PBEsol predicts that BaLaSn2Ge2 [P-3m1] has a cell volume of 171.5 Å³ and a number of atoms in the cell of 6. PBEsol predicts that Cu2ICl [P-4m2] has a cell volume (4 atoms) of 88.35 Å³. r2SCAN predicts that LiLa4AlO8 [Cmmm] has a cell volume (Z = 2) of 362.6 Å³ and a volume per atom of 12.95 Å³. r2SCAN predicts that AlAu [P4/nmm] has a cell volume of 66.91 Å³ and a number of atoms in the cell of 4. PET-MAD-S 1.6 (machine-learned potential) gives TlGeN2 [P63/mmc] a cell volume of 130.0 Å³ and a number of atoms in the cell of 8. PET-MAD-S 1.6+D3(BJ) (machine-learned potential) predicts that ZnCdS2 [R3m] has a cell volume (hexagonal axes, 12 atoms) of 264.0 Å³. r2SCAN+rVV10 gives divanadium pentasulfide [P21/m] a cell volume (14 atoms) of 282.7 Å³ and a volume per atom of 20.19 Å³. optB88-vdW gives AlAgIrNb [F-43m] a cell volume of 260.1 Å³ and a number of formula units Z of 4. PBEsol gives Al2In4N3As3 [P3m1] a cell volume of 233.8 Å³ and a number of atoms in the cell of 12. PBEsol predicts that Sc6SbSe5 [C2/m] has a cell volume (Z = 2) of 490.3 Å³. PET-OMat-S (machine-learned potential) gives Sn4Ga2Pd2SrBa [Amm2] a cell volume of 510.3 Å³ and a number of formula units Z of 2. r2SCAN+rVV10 gives C32H36N2 [P-1] a cell volume of 586.6 Å³, a number of formula units Z of 1 and a volume per atom of 8.380 Å³. r2SCAN predicts that Cu3GaSe4 [I-42m] has a cell volume (Z = 2) of 335.5 Å³ and a volume per atom of 20.97 Å³. r2SCAN+D3(BJ) predicts that Ti4LaSr2NaO12 [P-42m] has a cell volume (Z = 1) of 232.6 Å³. r2SCAN gives HgBrF [Pnma] a cell volume of 297.6 Å³, a number of formula units Z of 4 and a volume per atom of 24.80 Å³. r2SCAN predicts that InCu2Pd6 [C2/m] has a cell volume of 265.0 Å³ and a number of atoms in the cell of 18.